Calculated properties

monoclinic rubidium potassium thallium iodide Rb₂KTlI₄ [P2/m, monoclinic] | GGA-PBEsol | Voigt–Reuss–Hill shear modulus: 5.81 GPa | VRH Young's modulus: 15.17 GPa | ν_VRH: 0.305 | polycrystalline longitudinal sound velocity: 2.208 km s⁻¹ | shear sound speed (polycrystalline): 1.171 km s⁻¹
Cu2ZnIn2Se5 [Cm], on the lattice of Cu2CdIn2Se5 | MACE-MPA-0+D3(BJ) (machine-learned potential) | Voigt–Reuss–Hill shear modulus: 19.51 GPa | VRH Young's modulus: 51.39 GPa | ν_VRH: 0.317 | polycrystalline longitudinal sound velocity: 3.680 km s⁻¹ | shear sound speed (polycrystalline): 1.904 km s⁻¹ | θ_D^el: 216.4 K